Task: estimate the r2SCAN result for GeIn2PdSr (I4mm).
Answer: nearest neighbours (Pd–Ge) 2.48 Å, nearest neighbours (Pd–In) 2.71 Å and nearest neighbours (Sr–Ge) 3.34 Å

Task: estimate the Boltzmann equation in r2SCAN, with Be's mass set to 65.4 result for BeS2Zn (I-42d) (temperature: 300, mass of: Be, mass: 65.4).
Answer: mean lattice thermal conductivity at 300 K by the Boltzmann equation in r2SCAN, with one element's mass changed 29.44 W/(m K), lattice thermal conductivity in its best direction at 300 K by the Boltzmann equation in r2SCAN, with one element's mass changed 29.81 W/(m K), lattice thermal conductivity in its worst direction at 300 K by the Boltzmann equation in r2SCAN, with one element's mass changed 28.70 W/(m K), ratio of the best direction's lattice thermal conductivity to the worst's at 300 K by the Boltzmann equation in r2SCAN, with one element's mass changed 1.04, mean lattice thermal conductivity with one isotope of each element at 300 K by the Boltzmann equation in r2SCAN, with one element's mass changed 30.93 W/(m K) and mean width of the phonons, as a share of their frequency, at 300 K by the Boltzmann equation in r2SCAN, with one element's mass changed 1.40 %